At the DFT-HSE06 level, tetragonal AcBa2KF8 [I-4m2] shows a calculated band gap Eg of 8.73 eV.